According to r2SCAN+U+rVV10, Rb2Fe2Cl7 (C2/m) has an energy above hull of 104 meV/atom and a density of 2.50 g/cm³.
At the r2SCAN level, YCu2Al (R-3m) shows an interband ε2 (0.5 eV) of 62, an interband ε2 (0.75 eV) of 47, an interband ε2 (1 eV) of 44, an interband ε2 (1.25 eV) of 21, an interband ε2 (1.5 eV) of 15 and an interband ε2 (2 eV) of 13.
According to r2SCAN+D3(BJ)-ATM, Cu2ZnGeSeSTe2 (Cm) (on the lattice of Cu2ZnSiSeSTe2) has a density of states within about 0.2 eV of the Fermi level of 0.050 states/eV per atom.
At the r2SCAN+U level, Sr2La2MgMnO8 (Pmm2) shows an electrons per atom (filled shells, O 2p) of 5.1 and a band centre from the valence band top (filled shells, O 2p) of -1.80 eV.
According to r2SCAN, a neutral Al vacancy defect (Vac_Al) in Ba2CuGa3Al4 (P-4m2) (1d site (0, 0, 0.5), under Al-rich conditions) has a formation energy of 1.05 eV.
According to r2SCAN, the (013) surface of Ca3Ni4As4 (Immm) has an adsorption energy of C by r2SCAN of 3.024 eV, an adsorption energy of CH3 by r2SCAN of 0.27 eV and an adsorption energy of C less that of CH3 by r2SCAN of 2.76 eV.
According to r2SCAN, of the electrons alone, at long wavelengths, NaInSe2 (Fd-3m) has a birefringence of 0.000 and a refractive index of 2.580.
At the HSEsol level, Ti2C (Pbcn) shows a theoretical band gap of 0.00 eV.
According to r2SCAN+rVV10, Lu2CBr2 (R-3m) has a band centre from the valence band top (filled shells, Br 4p) of -3.39 eV.
At the PBEsol level, NaLiSrSiO4 (I-4) ((001) in-plane biaxial strain of -2%) shows a lowest optical phonon at the zone centre (negative if imaginary) of 136.8 cm⁻¹, a mean electronic relative permittivity of 3.024, a long-wavelength refractive index (mean over directions) of 1.739 and a birefringence (extraordinary less ordinary index) of 0.020.
At the HSE06 + spin-orbit coupling level, positive charge carriers (holes) in CdZnGe2P4 (I-4) shows a highest power factor over relaxation time (with a coefficient of at least 100 microvolt per K, 300 K) of 14 ×10¹⁰ W/(m K² s).
According to r2SCAN, EuIr2Si2 (I4/mmm) has a permittivity at 633 nm (ε1) of 1.7 and a permittivity at 633 nm (ε2) of 14.
At the r2SCAN level, Ni8Zn2In (C2/m) shows a plasma frequency of 4.30 eV, a rms Fermi velocity of 3.34 ×10⁵ m/s, a resistivity times mean free path of 11.4 ×10⁻¹⁶ Ω m², a lowest plasma frequency of 4.19 eV, a highest plasma frequency of 4.37 eV and a resistivity times mean free path along best axis of 10.4 ×10⁻¹⁶ Ω m².
According to PBEsol, CdPbHg4Zn2Te8 (Cm) has a formation energy of -0.20 eV per atom.
At the r2SCAN+U+rVV10 level, VNICl3 (P-1) shows an energy above hull of 368 meV/atom, a density of 3.20 g/cm³ and a formation energy with spin-orbit coupling of -0.631 eV/atom.
According to r2SCAN, Zr3AuZn2 (P4/mmm) has a width of hyperbolic range of 0.00 eV and a mean interband ε2 from 800 to 2500 nm of 36.
At the r2SCAN level, MnFe3 (I4/mmm) shows a nearest neighbours (Fe–Fe) of 2.52 Å and a nearest neighbours (Mn–Fe) of 2.54 Å.
According to r2SCAN, SrCa2GaO (P4/mmm) has a states at the Fermi level per eV per atom of its element (Sr 4d) of 0.74, a states at the Fermi level per eV per atom of its element (Ca 3d) of 0.31, a states at the Fermi level per eV per atom of its element (Ga 4s) of 0.013, a states at the Fermi level per eV per atom of its element (Ga 4p) of 1.34 and a states at the Fermi level per eV per atom of its element (O 2p) of 0.008.
According to MACE-MPA-0 (machine-learned potential), Ti2TaSn (Ama2) has a bulk modulus of 130 GPa.
At the r2SCAN level, AlB2 (P6/mmm) shows a volume of 8.5 Å³ per atom.
According to r2SCAN, AgZnSn2As4 (I-4) has a shear modulus of 18 GPa and a Young's modulus of 48 GPa.
According to r2SCAN+U, BaSrMn2O6 (P63/mmc) has a highest phonon frequency of 771 cm-1, a mean phonon frequency of 341 cm-1, a Debye temperature of the mean phonon frequency of 654 K, a widest phonon gap of 0 cm-1, a zero point energy of 63.4 meV/atom and an isochoric specific heat at 298 K of 0.451 J/(g K).
At the r2SCAN+rVV10 level, P-3m1 Ta2C(01-11) deposited on R-3m CuAlO2(01-12) shows a shortest distance across of 2.05 Å and an interface dipole of 0.82 eV.
According to PBEsol, CrFe2GaC (P4/mmm) has a volume of 10.5 Å³ per atom.